Computed values

PdGa on CdSe(0001) | r2SCAN with HSE06 band edges (remark: this method failed its lab check) | n-type SBH: -0.13 eV | p-type SBH: 1.54 eV
Sc$_{3}$RuC$_{4}$/AlGaAs$_{2}$ (110) | r2SCAN with HSE06 band edges (remark: this method failed its lab check) | n-type SBH: 0.50 eV | p-type SBH: 1.24 eV
Pnma Ni2Ge(001) on P-4m2 InGaSb2(112) [zincblende (110)] | r2SCAN+rVV10 with HSE06 band edges (remark: this method failed a lab check: a barrier's change between two metals on one substrate) | n-type SBH: -0.15 eV | p-type SBH: 0.27 eV
P$\bar{6}$m2 WC (11$\bar{2}$0)/Pmc2$_{1}$ ScAlN$_{2}$ (100) [wurtzite (11-20)] | r2SCAN+rVV10 with HSE06 band edges (remark: this method failed a lab check: a barrier's change between two metals on one substrate) | n-type SBH: 0.963 eV | p-type SBH: 3.25 eV
Fm-3m Pt(100) on Pa-3 ZnSe2(100) | r2SCAN+rVV10 with HSE06 band edges (remark: this method failed a lab check: a barrier's change between two metals on one substrate) | n-type SBH: 1.51 eV | p-type SBH: 0.14 eV
I41/amd Sn(110) on P4/nmm LaOBr(001) | r2SCAN+rVV10 with HSE06 band edges (remark: this method failed a lab check: a barrier's change between two metals on one substrate) | n-type SBH: 2.01 eV | p-type SBH: 3.01 eV
P6$_{3}$/mmc RhTe (10$\bar{1}$1)/P$\bar{3}$m1 La$_{2}$O$_{3}$ (01$\bar{1}$1) | r2SCAN+rVV10 with HSE06 band edges (remark: this method failed a lab check: a barrier's change between two metals on one substrate) | n-type SBH: 2.74 eV | p-type SBH: 2.53 eV
R$\bar{3}$m SrSn$_{2}$As$_{2}$ (0001)/I4/mmm Ba$_{2}$ZrO$_{4}$ (001) | r2SCAN+rVV10 with HSE06 band edges (remark: this method failed a lab check: a barrier's change between two metals on one substrate) | n-type SBH: 2.89 eV | p-type SBH: 1.72 eV